Task: estimate the DFT-HSE06 result for Ge substituting for Bi (site 2 of 4) in SrLa2Bi9 (P4/mmm) (1 in 18).
Answer: substitution energy 0.6 eV

Q: What does r²SCAN+rVV10+SOC give for a Pd_In center in L12 InAg₃ (1-in-8 replacement) (remark: doubtful: it includes the strain energy of another functional's geometry)?
A: The substitution energy is -0.2 eV.